{"formula": "SrMgAlSi3", "sg": "P3m1", "xc": "PBEsol", "volume of the conventional unit cell [Å³]": 117.3, "number of atoms in the cell": 6}